Task: estimate the DFT (PBEsol) result for CsMg4As3 (space group P4/mmm, No. 123) (remark: doubtful).
Answer: static k value 14.0

Task: estimate the PBEsol+DMFT result for a TiAl6(100) slab (space group C2/m, No. 12) (4.7 Å thick layer).
Answer: maximum dynamically screened moment of a d shell in the paramagnetic state 0.313 Bohr magnetons, maximum instantaneous local moment of a d shell 1.674 Bohr magnetons and quasiparticle mass enhancement 1.137